Computed values

AlGaSbBi [I212121]; PET-OMat-S+D3(BJ) (machine-learned potential); cell volume V (16 atoms) 489.0 Å³
intermetallic Ag$_{2}$CuSn [Pm, monoclinic]; DFT (PBE); cell volume V (8 atoms) 143.3 Å³
Y$_{6}$TeS$_{12}$ [R$\bar{3}$, rhombohedral]; DFT (r2SCAN); cell volume V (hexagonal axes, Z = 3) 1362 Å³
Ca6AgZn2 [Immm]; DFT (r2SCAN); cell volume V 1121 Å³; number of formula units Z 4; volume per atom 31.14 Å³